Computed values

SevenNet-l3i5 (machine-learned potential) run on NaClF2 [R-3m] finished: volume of the unit cell (hexagonal axes, 12 atoms) = 214.0 Å³